Simulation summary

[PET-OMat-S (machine-learned potential)] nickel monoaluminide in Pnma: unit cell volume = 97.86 Å³, number of formula units Z = 4
[DFT-r2SCAN] Pt4AgZn5 intermetallic in P4/mmm: cell volume = 144.7 Å³, number of atoms in the cell = 10, volume per atom = 14.47 Å³
[DFT-r2SCAN] YGa2 intermetallic in Cmcm: conventional cell volume (12 atoms) = 256.4 Å³
[DFT-PBEsol] hafnium iridium germanide (HfIrGe) in P-62m: unit cell volume (9 atoms) = 145.3 Å³, volume per atom = 16.14 Å³
[PET-OMat-S (machine-learned potential)] Rh4Co5Ni in P-6m2: unit-cell volume = 123.7 Å³, number of formula units Z = 1
[rSCAN] InAlNSb in R3m: unit-cell volume (hexagonal axes) = 259.5 Å³, number of formula units Z = 3
[optPBE-vdW] alpha-carbon monoxide: unit-cell volume = 168.2 Å³, number of atoms in the cell = 8, volume per atom = 21.03 Å³
[DFT (LDA)] rubidium in I4_1/amd: unit cell volume = 326.9 Å³, number of atoms in the cell = 4
[DFT-PBEsol] Li2HgSiSe4 in C2: cell volume V (16 atoms) = 382.7 Å³
[DFT-r2SCAN] lanthanum platinum arsenide (LaPt5As) in P4/mmm: conventional cell volume = 125.8 Å³, number of atoms in the cell = 7
[DFT-r2SCAN] strontium thiocyanate in C2/c: unit cell volume = 538.2 Å³, number of atoms in the cell = 28, volume per atom = 19.22 Å³
[r²SCAN+rVV10] lanthanum bismuth sulfide (La5BiS4) in I4/mmm: cell volume V (20 atoms) = 552.8 Å³
[SevenNet-l3i5+D3(BJ) (machine-learned potential)] lithium silver zirconium selenide (LiAg3ZrSe4) in P-43m: unit cell volume = 225.6 Å³, number of atoms in the cell = 9
[DFT-r2SCAN] Sr2CuSb2O8 in C2/m: cell volume V = 444.8 Å³, number of atoms in the cell = 26, volume per atom = 17.11 Å³
[DFT-r2SCAN] HgPb2Sn in Cm: cell volume V (8 atoms) = 229.5 Å³
[PET-MAD-S 1.6 (machine-learned potential)] indium aluminum nitride (In2AlN3) in Imm2: cell volume = 163.8 Å³, number of atoms in the cell = 12, volume per atom = 13.65 Å³
[DFT-r2SCAN] tungsten diboride in R-3m: cell volume V (hexagonal axes, Z = 3) = 85.86 Å³
[SCAN] palladium gold germanide (PdAuGe2) in Pmn2_1: unit-cell volume (Z = 2) = 138.4 Å³, volume per atom = 17.30 Å³
[r²SCAN+rVV10] mercury zinc telluride (HgZn2Te3) in Imm2: unit cell volume = 361.8 Å³, number of formula units Z = 2
[DFT-PBE] hafnium tungsten nitride (Hf2W3N5) in P-6m2: conventional cell volume (Z = 1) = 109.7 Å³, volume per atom = 10.97 Å³
[WC] Ba2CdSe2F2 in P-4m2: unit cell volume = 170.7 Å³, number of formula units Z = 1, volume per atom = 24.39 Å³
[r²SCAN+D3(BJ)] calcium lead chloride (Ca2PbCl6) in P-31m: cell volume = 258.7 Å³, number of atoms in the cell = 9, volume per atom = 28.75 Å³
[PET-OMAD-S (machine-learned potential)] Mg5Hg3S4Se4 in R3m: unit-cell volume (hexagonal axes) = 1215 Å³, number of formula units Z = 3
[PET-OMat-S (machine-learned potential)] cobalt palladium silicide (CoPdSi4) in P4/mmm: unit-cell volume = 86.07 Å³, number of atoms in the cell = 6, volume per atom = 14.34 Å³
[Stillinger-Weber (force field)] cadmium zinc sulfide (Cd2ZnS3) in Imm2: cell volume (Z = 2) = 276.1 Å³, volume per atom = 23.01 Å³
[PET-MAD-S 1.6+D3(BJ) (machine-learned potential)] hafnium oxysulfide in P2_13: conventional cell volume = 180.9 Å³, number of formula units Z = 4
[r²SCAN+D3(BJ)] C16H16N2O4 in P-1: unit cell volume = 341.4 Å³, number of formula units Z = 1
[DFT-r2SCAN] MnRuIrGa intermetallic in F-43m: unit cell volume = 216.6 Å³, number of formula units Z = 4, volume per atom = 13.54 Å³
[DFT-r2SCAN] YMgCu intermetallic in Pnma: conventional cell volume = 253.2 Å³, number of formula units Z = 4, volume per atom = 21.10 Å³
[DFT-PBE] Rb2PtP2 in Cmcm: cell volume (Z = 4) = 599.4 Å³, volume per atom = 29.97 Å³
[RPBE] lanthanum iron silicide (LaFe2Si2) in I4/mmm: unit cell volume (10 atoms) = 167.7 Å³
[PBE+D3(BJ)] titanium tribromide in R-3: volume of the unit cell (hexagonal axes, Z = 6) = 635.8 Å³